DFT results

| crystal | space group | system | functional | remark | result |
|---|---|---|---|---|---|
| monoclinic ZrO2 | P21/c | La on Zr's site next to Mg on Zr's site | PBE0 | the host may rearrange around La_Zr–Mg_Zr(0) | binding energy (positive if they attract) (La_Zr(0) + Mg_Zr(0) → La_Zr–Mg_Zr(0)) 1.08 eV |
| alpha-quartz SiO2 | P3221 | C on O's site next to a vacancy of O | r²SCAN | C_O–v_O(+1) has rearranged away from the named sites | binding energy (positive if they attract) (C_O(+1) + v_O(0) → C_O–v_O(+1)) 3.18 eV |
| α-Al2O3 | R-3c | interstitial H next to interstitial O | HSE | the host may rearrange around H_i–O_i(-3) | binding energy (positive if they attract) (H_i(-1) + O_i(-2) → H_i–O_i(-3)) -0.25 eV |
| beta-Si3N4 | P63/m | P on Si's site next to a vacancy of Si | r²SCAN | P_Si–v_Si(-5) may not be converged; P_Si–v_Si can rearrange into a lower defect; v_Si(-4) may not be converged; v_Si can rearrange into a lower defect | binding energy (positive if they attract) (P_Si(-1) + v_Si(-4) → P_Si–v_Si(-5)) -0.57 eV |
| wurtzite BeO | - | B–vacancy defect pair (B_Be–V_O) | HSE | B_Be–v_O(-3) can rearrange into a lower defect; B_Be–v_O can rearrange into a lower defect | binding energy (positive if they attract) (B_Be(-3) + v_O(0) → B_Be–v_O(-3)) 2.28 eV |
| monoclinic HfO2 | P21/c | S on O's site next to W on Hf's site | r²SCAN | a level of S_O–W_Hf may be missing | binding energy (positive if they attract) (S_O(+2) + W_Hf(+2) → S_O–W_Hf(+4)) -0.67 eV; binding energy (positive if they attract) (S_O(0) + W_Hf(+2) → S_O–W_Hf(+2)) 0.37 eV; binding energy (positive if they attract) (S_O(0) + W_Hf(+1) → S_O–W_Hf(+1)) 0.39 eV; binding energy (positive if they attract) (S_O(0) + W_Hf(0) → S_O–W_Hf(0)) 0.64 eV; binding energy (positive if they attract) (S_O(0) + W_Hf(-1) → S_O–W_Hf(-1)) 1.05 eV |
| alpha-GaN | - | O–Sn defect pair (O_N–Sn_Ga) | r²SCAN | - | binding energy (positive if they attract) (O_N(+1) + Sn_Ga(+1) → O_N–Sn_Ga(+2)) -0.70 eV |
| wurtzite ZnO | P63mc | S on O's site next to Sn on Zn's site | HSE | - | binding energy (positive if they attract) (Fermi level at mid-gap) 0.06 eV; binding energy (positive if they attract) (Fermi level at the conduction band's bottom) -0.13 eV; binding energy (positive if they attract) (between neutral defects) -0.13 eV |
| hafnon (HfSiO₄) | - | oxygen–silicon divacancy (V_O–V_Si) | r²SCAN | the host may rearrange around v_O–v_Si(+1); v_O–v_Si can rearrange into a lower defect; v_Si can rearrange into a lower defect | binding energy (positive if they attract) (v_O(+2) + v_Si(-1) → v_O–v_Si(+1)) 4.37 eV |
| rutile SnO2 | P42/mnm | Nb on Sn's site next to a vacancy of Sn | HSE | the host may rearrange around Nb_Sn–v_Sn(0); Nb_Sn–v_Sn can rearrange into a lower defect; the host may rearrange around v_Sn(-1); v_Sn can rearrange into a lower defect | binding energy (positive if they attract) (Nb_Sn(+1) + v_Sn(-1) → Nb_Sn–v_Sn(0)) 2.25 eV |
| zinc-blende Si₀.₅Ge₀.₅ | - | B–P defect pair (B_Ge–P_Ge), an ordered alloy | r²SCAN | - | binding energy (positive if they attract) (B_Ge(-1) + P_Ge(+1) → B_Ge–P_Ge(0)) 0.26 eV |
| 2H-MoS2 | P63/mmc | Nb on Mo's site next to a vacancy of Mo | r²SCAN | - | binding energy (positive if they attract) (Nb_Mo(-1) + v_Mo(0) → Nb_Mo–v_Mo(-1)) 0.26 eV; binding energy (positive if they attract) (Nb_Mo(-1) + v_Mo(-1) → Nb_Mo–v_Mo(-2)) -0.13 eV |
| rutile GeO2 | P42/mnm | Al on Ge's site next to Si on Ge's site | r²SCAN | - | binding energy (positive if they attract) (Al_Ge(-1) + Si_Ge(0) → Al_Ge–Si_Ge(-1)) 0.00 eV |
| rutile (TiO₂) | - | vacancy–H defect pair (V_Ti–Hᵢ) | HSE | sensitive to the host's soft mode | binding energy (positive if they attract) (Fermi level at mid-gap) 0.59 eV; binding energy (positive if they attract) (Fermi level at the host's own trapped electron's level) 0.47 eV |
| zinc-blende GaAs | F-43m | Mg on Ga's site next to Si on As's site | r²SCAN | - | binding energy (positive if they attract) (Mg_Ga(-1) + Si_As(-1) → Mg_Ga–Si_As(-2)) -0.87 eV |
| zinc-blende InP | F4̄3m | Be–vacancy defect pair (Be_In–V_In) | r²SCAN | Be_In–v_In can rearrange into a lower defect; v_In can rearrange into a lower defect | binding energy (positive if they attract) (Be_In(-1) + v_In(-2) → Be_In–v_In(-3)) -0.30 eV |
| 3C-SiC | F-43m | Al on Si's site next to P on Si's site | r²SCAN | - | binding energy (positive if they attract) (Al_Si(-1) + P_Si(+1) → Al_Si–P_Si(0)) 0.49 eV |
| c-In₂O₃ | - | Sn–F defect pair (Sn_In–Fᵢ) | HSE | F_i can rearrange into a lower defect | binding energy (positive if they attract) (Sn_In(+1) + F_i(-1) → Sn_In–F_i(0)) 0.45 eV |
| HfZrO4 | Pc | Al on Zr's site next to Ta on Hf's site, an ordered alloy | PBE0 | some electrons of Al_Zr–Ta_Hf(-3) may be the host's own | binding energy (positive if they attract) (Al_Zr(-1) + Ta_Hf(-2) → Al_Zr–Ta_Hf(-3)) -0.01 eV |
| cubic BAs | - | C–vacancy defect pair (C_As–V_B) | r²SCAN | - | binding energy (positive if they attract) (C_As(-1) + v_B(0) → C_As–v_B(-1)) 0.40 eV; binding energy (positive if they attract) (C_As(-1) + v_B(-1) → C_As–v_B(-2)) 0.06 eV; binding energy (positive if they attract) (C_As(-1) + v_B(-2) → C_As–v_B(-3)) -0.36 eV |